Computed values

Task: estimate the HSE06 result for trigonal Ba2Zn2O2TeSe [P3m1].
Answer: calculated band gap 1.9 eV

Task: estimate the HSE06 result for rhombohedral Ba2V3(PF6)F18 [R3] (treated as non-magnetic).
Answer: calculated band gap 5.0 eV

Q: What does HSE06 give for rhombohedral Na6SbF12 [R-3]?
A: The calculated band gap is 0.0 eV.

Q: What does PBEsol+SOC give for NaCl-type YAs (constrained to the NpAs lattice)?
A: The calculated band gap is 0.0 eV.

Q: What does HSE06 give for monoclinic CsPdPaTe3 [P21/m]?
A: The calculated band gap is 0.0 eV.

Task: estimate the HSE06 result for TiAg3 [P63/mmc] (+1% biaxial strain in the (0001) plane).
Answer: calculated band gap 0.0 eV

Task: estimate the r2SCAN result for tetragonal RhPt3Zn4 [P4/mmm].
Answer: calculated band gap 0.0 eV

Q: What does HSE06 give for Ba2ErBiO6 [C2/m] (remark: 4f levels left out)?
A: The calculated band gap is 3.7 eV.

Q: What does HLE17 give for orthorhombic Hg3SSe2(100) surface [Cmc21] (6.4 Å thick)?
A: The calculated band gap is 1.7 eV.

Task: estimate the HSE06 result for TiV2S4 [C2/m].
Answer: calculated band gap 0.5 eV

Q: What does r2SCAN give for tetragonal Al2AsS4 [P4/nnc]?
A: The calculated band gap is 2.5 eV.

Task: estimate the LAK result for orthorhombic Cs2ZnSn3Se8 [P212121].
Answer: calculated band gap 1.7 eV
Measurements on Cs2ZnSn3Se8 (P212121) find a band gap of 2.12 eV (orthorhombic).

Task: estimate the HSE06 result for RbNi3(CO3)4 [R32].
Answer: calculated band gap 0.0 eV

Task: estimate the HSE06 result for Ba2Zn [Amm2] (on the lattice of Ba2Au).
Answer: calculated band gap 0.0 eV

Q: What does HSE06 give for monoclinic Pt(NH3)2(OH)2Cl2 [P21/m]?
A: The calculated band gap is 4.1 eV.

Task: estimate the HSE06 result for triclinic C19H17NS [P-1].
Answer: calculated band gap 4.7 eV